Computed values

| Compound | Symmetry | Functional | Atomic volume [Å³/atom] |
|---|---|---|---|
| monoclinic Y<sub>6</sub>NSe<sub>3</sub>S<sub>2</sub> | C2/m | r2SCAN meta-GGA | 21.4 |